Calculated properties

Within DFT (r2SCAN), Hf5Fe4Pd in No. 123 is found to have a shear modulus of 68.1 GPa, a Young's modulus of elasticity of 178 GPa, a Poisson ratio of 0.31, a ρ of 12.6 g/cm3, a hydrostatic bulk modulus of 153 GPa and a universal anisotropy index A^U of 0.16.